compound & space group & method & density [g/cm³] & mean distance to the nearest neighbour [Å] & lattice constant a [Å] & lattice constant c [Å] & mean distance from the Li site to its 4 nearest neighbours [Å] \\
\hline
In$_3$LiAs$_2$S$_2$ & P$\bar{4}$m2 & PBEsol & 4.671 & 2.518 & 4.187 & 11.47 & 2.433 \\